First-principles data

formula, space group, system, functional, remark, result
Au3Ba6Sb, P21/m, -, r²SCAN, -, states at the Fermi level 0.59 per eV per atom
ordered W0.5Mo0.5TeSe, P-6m2, -, r²SCAN+rVV10, -, rms displacement along one axis at 298 K (W) 0.069 Å; rms displacement along one axis at 298 K (Mo) 0.071 Å; rms displacement along one axis at 298 K (Te) 0.076 Å; rms displacement along one axis at 298 K (Se) 0.076 Å
InMg2BiO6, R3, -, r²SCAN, -, largest shear thickness coupling k2 0.6 %; largest clamped film e31f 0.42 C/m²; largest harvesting figure 1.6 GPa
Cu4Tm3Ge4, Immm, -, r²SCAN, -, field gradient Vzz (Cu) -1.72 ×10²¹ V/m²; field gradient's asymmetry (Cu) 0.73; quadrupole coupling size (Cu) 9.12 MHz; highest NQR line (Cu) 4.95 MHz
HgY2I6, P-31m, -, r²SCAN+rVV10, -, energy above hull 86 meV/atom; cohesive energy 3.37 eV/atom; density 4.41 g/cm³; formation energy with spin-orbit coupling -1.331 eV/atom
AlNbTa6, Pm-3, -, r²SCAN, -, unscreened plasma energy of free electrons 3.09 eV; lowest plasmon 20.81 eV; plasmonic quality −ε1/ε2 at 633 nm 0.23; sunlight absorbed by an opaque piece 34 %; daylight through a 10 nm film 18 %; mean interband ε2 from 800 to 2500 nm 73
C24H24N4O4Si, P-1, -, r²SCAN+rVV10, -, "electrons per atom (filled shells, N 2p) 3.8; band centre from the valence band top (filled shells, N 2p) -4.06 eV; electrons per atom (filled shells, H 1s) 0.7; band centre from the valence band top (filled shells, H 1s) -5.20 eV; electrons per atom (filled shells, Si 3p) 1.3; band centre from the valence band top (filled shells, Si 3p) -7.22 eV"
SnXe7I8F56, C2/m, gap: HSE06, the Bethe-Salpeter equation (on r²SCAN's bands), -, binding energy of the lowest singlet exciton by the Bethe-Salpeter equation 2.097 eV; total oscillator strength of the first bright exciton 0.17 per nm³; best-polarised oscillator strength of the first bright exciton 0.5 per nm³; height of the lowest singlet exciton above the lowest triplet 778.8 meV
YCu2Al5, Immm, -, r²SCAN, -, resistivity times mean free path along worst axis 20.4 ×10⁻¹⁶ Ω m²
LuCo0.75Ni0.25O3, Pnma, statistically disordered mixed crystal, r²SCAN+U, -, mean sizes of spin moments in atomic spheres (Ni) 1.12 μB
Cr2GeVSe6, R3, -, r²SCAN, has imaginary modes; without LO-TO splitting, highest zone-center phonon 256 cm-1
pyrochlore scandium disilicate, -, "oxygen-site nitrogen, site 8a at 0.12 0.12 0.12", r²SCAN with HSE06 band edges, -, unpaired electrons (charge +2) 1; unpaired electrons (charge +1) 0.00; unpaired electrons (charge -1) 0.00
Hf3Lu2N6, C2/m, -, r²SCAN, -, magnetic moment 0.00 μB/atom
ordered K0.5Na0.5NbO3, Pm, -, r²SCAN, doubtful: two programs disagree under PBEsol, lowest optical phonon at the zone centre (negative if imaginary) 43.43 cm⁻¹
CoSr2O4, P21/c, -, r²SCAN+U, -, distance to the next valence band of its spin 0.00 eV
In5PtLa, P4/mmm, -, r²SCAN, "metallic, and in good metals electrons carry most of the heat", bulk over shear modulus 2.04; longitudinal sound speed 3.66 km/s; transverse sound speed 1.99 km/s; mean sound speed 2.22 km/s; Debye temperature 228 K; minimum lattice thermal conductivity 0.50 W/(m K)
NiAu3Zn6, P21/m, -, r²SCAN, -, mean Bader basin volume (Ni) 12.8 Å³; mean Bader basin volume (Au) 20.0 Å³; mean Bader basin volume (Zn) 12.1 Å³
IrNaSe2, P-3m1, -, HSE, -, computed smallest direct gap 1.971 eV
CaEuAu2In4, Amm2, -, r²SCAN, -, "sizes of spin moments (with spin-orbit coupling, Eu) 6.79 μB"
TiAl3 on Ge (001), -, -, r²SCAN with HSE06 band edges, this method failed its lab check, electron barrier 0.36 eV; hole barrier 0.29 eV
GaCo2Ge2, P-3m1, -, r²SCAN, -, formation energy -0.07 eV/atom
Cu4Ni5, I4/mmm, -, r²SCAN, -, log moment slope with log volume 1.11; hydrostatic bulk modulus 195 GPa
Zn2PdZr, F-43m, -, r²SCAN, -, unscreened plasma energy of free electrons 3.62 eV; lowest plasmon 13.88 eV; interband onset 0.39 eV; plasmonic quality −ε1/ε2 at 633 nm 0.12; sunlight absorbed by an opaque piece 47 %; daylight through a 10 nm film 31 %
Re2O13S2, Pba2, -, r²SCAN, -, refractive indices for light polarised (along a) 1.810; refractive indices for light polarised (along b) 1.874; refractive indices for light polarised (along c) 1.685
BaSe2S, P-421m, CB electrons, HSE06 + SOC, -, highest power factor over relaxation time (300 K) 5.5 ×10¹⁰ W/(m K² s); highest power factor over relaxation time (600 K) 18 ×10¹⁰ W/(m K² s); highest power factor over relaxation time (900 K) 34 ×10¹⁰ W/(m K² s)
LiZn2GaSe4, I-42m, -, SevenNet-l3i5 (machine-learned potential), -, lowest optical phonon at the zone centre (negative if imaginary) 66.10 cm⁻¹
In2ZnLa, Cmcm, -, r²SCAN, -, field gradient Vzz (La) 2.54 ×10²¹ V/m²; field gradient's asymmetry (La) 0.35; quadrupole coupling size (La) 12.7 MHz; highest NQR line (La) 2.68 MHz; field gradient Vzz (Zn) -1.11 ×10²¹ V/m²; field gradient's asymmetry (Zn) 0.86
glassy Si0.56Ca0.44O1.174N0.258, -, -, r²SCAN+rVV10, a learned potential made the glass, Cahill-Pohl minimum thermal conductivity at 300 K 1.1 W/(m K); Cahill-Pohl minimum thermal conductivity at high temperature 1.3 W/(m K); longitudinal speed of sound 6.37 km/s; transverse speed of sound 3.36 km/s
Eu2C3O9, C2, -, r²SCAN, -, elastic constant (C46) 0.5 GPa
Au6PdMg, I4/mmm, -0.8% biaxial strain in the (001) plane, EAM (force field), -, volume 17.0 Å³/atom
YBaKSi2O7, P21/c, -, r²SCAN, -, nearest neighbours (Si–O) 1.61 Å; nearest neighbours (Y–O) 2.20 Å; nearest neighbours (Ba–O) 2.72 Å; nearest neighbours (K–O) 2.77 Å
CrMnK2Cl6, I4/m, -, r²SCAN+U+rVV10, -, volume 24.3 Å³/atom